Task: estimate the DFT (r2SCAN) result for Zr6ZnIn (space group P4/mmm, tetragonal).
Answer: electrons per atom (filled shells, In 5p) 2.5 and band centre from the Fermi level (filled shells, In 5p) -2.25 eV

Task: estimate the DFT (LDA) result for the (100) surface of BaNiRuGe2 (space group I-4m2) (6.1 Å film).
Answer: density of states within about 0.2 eV of the Fermi level 0.561 states/eV per atom